{"compound": "beta-quartz germanium(IV) oxide", "method": "r2SCAN+rVV10", "unit-cell volume (9 atoms) [Å³]": 145.9}
{"compound": "hexagonal Ru₂Co₃Ag₅", "space_group": "P6̄m2", "method": "SevenNet-0 (machine-learned potential)", "unit-cell volume [Å³]": 151.8, "number of atoms in the cell": 10, "volume per atom [Å³]": 15.18}